DFT results

We ran EAM (force field) on AgCu [P3m1] and found that its cell volume is 58.23 Å³ and its number of atoms in the cell is 4.
When ordered Rb0.5K0.5CuO2 [Amm2, #38] is calculated with MACE-MPA-0+D3(BJ) (machine-learned potential) (remark: doubtful: it relaxed to a cell whose proportions differ from the given one's by over 8%), the cell volume is 289.6 Å³ and the number of atoms in the cell is 16.